First-principles data

Cr8Mn (I4/mmm) by r²SCAN → highest spin moment in any atom-centred sphere 3.43 μB
Lu2PaNpO8 (I-4m2) by HSE → mean atomic volume 12.3 A^3/atom